Calculated properties

We ran r²SCAN+rVV10 on CsHgAsS₃ (P2₁/c) (at 300 K) and found that its cutoff frequency for 50% of the phonon heat transport is 19 cm⁻¹ and its cutoff frequency for 90% of the phonon heat transport is 49 cm⁻¹. When CuAu(101) on V-ended SrVO3(001) (cubic perovskite structure) is calculated with r²SCAN+rVV10, the ideal work of separation is 1.17 J/m², the interfacial work of adhesion (bounded above by 2γ of the metal) is 1.17 J/m², the angle of contact is 100 ° and the equilibrium interfacial distance d0 is 2.29 Å. We ran r²SCAN + SOC on antimony sulfobromide (Pnma) and found that its undoped thermopower S at 900 K with relaxation time inversely proportional to the DOS is -892 uV/K. When RbReCl₆ (R3̄) is calculated with r²SCAN+rVV10, the ΔEf is -1.3 eV/atom. We ran r2SCAN meta-GGA on HfTi₄Sn (P6/mmm) and found that its B0 is 109 GPa. When La₄BiTe₃ (I4/mmm) is calculated with r²SCAN+rVV10, the total DOS at the Fermi energy calculated with SOC is 0.58 per eV per atom. When MgFeRhO₄ (P4₁22) is calculated with r²SCAN+U, the high-frequency edge of the phonon DOS is 654 cm⁻¹, the highest LO phonon frequency at Γ is 642 cm⁻¹, the average phonon frequency is 385 cm⁻¹, the ΘD from the first moment of the phonon DOS is 738 K, the largest gap in the phonon spectrum is 0 cm⁻¹ and the zero-point vibrational energy is 71.5 meV atom⁻¹. When AlGaTe₂ (P4/mmm) (3 + 3 superlattice) is calculated with DFT (PBEsol), the calculated electronic band gap is 0.0 eV.